{"formula": "Li4O7Os2", "sg": "P-1", "xc": "r²SCAN", "computed energy band gap [eV]": 1.07}
{"formula": "Eu2O4Si", "sg": "C2/m", "xc": "r²SCAN", "ρ [g/cm³]": 6.78, "cohesive energy Ec [eV atom⁻¹]": 6.13, "observed": "Eu2O4Si (monoclinic, P21/c): density 6.67 g/cm³ (single crystal, 293 K)"}
{"formula": "Li2FeInO4", "sg": "Pm", "xc": "r²SCAN", "E_f [eV atom⁻¹]": -1.87}
{"formula": "ThRh3", "sg": "Pm-3m", "xc": "r²SCAN", "net magnetization [μB/atom]": 0.00}
{"formula": "AgCsF6Fe", "sg": "C2/c", "xc": "r2SCAN+U", "largest local moment [μ_B]": 4.02, "magnetisation μ0M [T]": 0.00, "energy change from FM to the most stable non-FM ordering [meV per magnetic atom]": -98}
{"formula": "MgAl2", "sg": "Immm", "xc": "r²SCAN", "net magnetization [μB/atom]": 0.00}
{"formula": "RuTi2", "sg": "I4/mmm", "xc": "r²SCAN", "net magnetization [μB/atom]": 0.00}
{"formula": "In2GaAlAs4", "sg": "Cm", "case": "(010) surface, 4.2 Å film", "xc": "HSE06@PBE", "surface IP [eV]": 5.61}
{"formula": "SrAlNbO5", "sg": "C2/c", "xc": "r²SCAN", "E_f [eV atom⁻¹]": -3.22}
{"formula": "monoclinic Li2MnO3", "xc": "PET-OMATPES, in a cluster expansion on structures that the potential relaxed and DFT didn't", "order–disorder temperature TOD from a cluster expansion (CE) of ML-potential energies [K]": 3008, "ordering energy from an MLIP-based cluster expansion [meV per atom]": 158}
{"formula": "BrCY", "sg": "C2/m", "case": "wavelength: 633, thickness: 10", "xc": "PBEsol, for the best-conducting or the mean polarisation", "lowest plasmon energy (best-conducting or mean polarization) [eV]": 2.33}
{"formula": "(011)-oriented AuGeNa surface", "sg": "Imm2", "xc": "GGA-PBE", "E_surf [J/m²]": 0.42}
{"formula": "MgMnRh2", "sg": "Fm-3m", "xc": "r²SCAN", "ρ [g/cm³]": 8.33, "cohesive energy Ec [eV atom⁻¹]": 4.42, "N(EF) [per eV per atom]": 0.528}
{"formula": "Na2O2", "sg": "R-3", "xc": "r2SCAN+rVV10", "net magnetization [μB/atom]": 0.00}
{"formula": "BaGaGeH", "sg": "P3m1", "xc": "GGA-PBEsol", "computed energy band gap [eV]": 0.15}
{"formula": "AlGaP2", "sg": "P-4m2", "case": "+2.4% biaxial strain in the (110) plane", "xc": "GGA-PBEsol", "incompressibility [GPa]": 78}
{"formula": "F6KNaSi", "sg": "P312", "xc": "r2SCAN+rVV10", "net magnetization [μB/atom]": 0.00}
{"formula": "BeF6RbY", "sg": "P21/m", "xc": "Boltzmann equation in r2SCAN", "proportion of κL due to wave-like phonon tunnelling at 300 K (Boltzmann equation, r2SCAN) [%]": 19, "average κL (r2SCAN, 300 K) [W/mK]": 2.11, "r2SCAN Boltzmann-transport lattice thermal conductivity anisotropy (highest/lowest direction) at 300 K": 1.49, "worst-direction phonon thermal conductivity kph at 300 K (Boltzmann transport, r2SCAN) [W/mK]": 1.79, "average relative linewidth ⟨Γ/ω⟩ at 300 K from the r2SCAN phonon Boltzmann equation [%]": 3.7}
{"formula": "HgZnAsO4", "sg": "P-1", "xc": "r2SCAN+rVV10", "atomic volume [Å³ per atom]": 15.9}
{"formula": "CsCu3TiS4", "sg": "P2", "xc": "r2SCAN+rVV10", "net magnetization [μB/atom]": 0.00}
{"formula": "GeHgSe4Tl2", "sg": "I-42m", "xc": "r2SCAN+rVV10", "net magnetization [μB/atom]": 0.00}
{"formula": "ClN3SeZr3", "sg": "R-3m", "xc": "HSE06", "computed minimum direct energy gap [eV]": 2.63}
{"formula": "Al2NP", "sg": "R3m", "case": "(11-20) surface, 8.6 Å film", "xc": "r²SCAN", "computed direct gap Eg,dir [eV]": 1.367}
{"formula": "Li7Sn", "sg": "Im-3m", "xc": "r²SCAN", "net magnetization [μB/atom]": 0.11}